BiZn(OH)Te₂·3H₂O (space group Cm, monoclinic) by HSE06 with spin-orbit coupling -> excess of the least direct gap over the band gap with spin-orbit coupling in HSE06 0.13 eV, valley splitting of the valence edge in HSE06 0.000 meV, share of Rashba's pattern in the conduction edge's spins in HSE06 99 %